DFT results

At the the filling of voids (a learned potential's choice of filling) level, CdF6Fe (C2) (element: Li) shows a number of Li atoms inserted per formula unit of 1.

According to the filling of voids (a learned potential's choice of filling), O7P2V (P2_1) (element: Li) has a number of Li atoms inserted per formula unit of 1.

According to the filling of voids (a learned potential's choice of filling), Ga3Y4 (P4/mmm) (element: Li) has a number of Li atoms inserted per formula unit of 1.